DFT results

| Crystal | Space group | Method | Minimum ħω_p over polarizations [eV] | Middle principal plasma frequency normalised by the highest | α_sol (flat surface) [%] | T_vis (daylight, 10 nm thick film) [%] | −ε1/ε2 at 633 nm | 633 nm reflectivity [%] |
|---|---|---|---|---|---|---|---|---|
| Ba2YCu2CoO7 | Pmmm, no. 47 | r2SCAN | 0.20 | 0.75 | 64 | 78 | 0.00 | 26 |